Formula & Symmetry & Method & Result \\
\hline
Fe13Co2 & C2/m & DFT (PBEsol) & total spin moment 33.54 μB/formula unit \\
CaCl2 (calcium chloride) & Pa-3 & r2SCAN+rVV10 & magnetic moment 0.00 μB/formula unit \\
Cs2Sn2Se2S3 & P-43m & r2SCAN+rVV10 & total spin moment per formula unit 0.00 μB \\
ZrMn6Sn6 intermetallic & P6/mmm & DFT (r2SCAN) & magnetic moment 0.00 μB per formula unit \\
Sc2ON & Fd-3m & DFT (r2SCAN) & total magnetic moment 0.00 μB per formula unit \\
Sr2CaHf2Ta2O12 & P1 & DFT (r2SCAN) & magnetic moment 0.00 μB/formula unit \\
Zr2Rh & I4/mmm & DFT (PBEsol) & net magnetic moment 0.00 μB per formula unit \\
Re4S2Se5Te & P3m1 & DFT (PBEsol) & net moment 0.44 μB per formula unit \\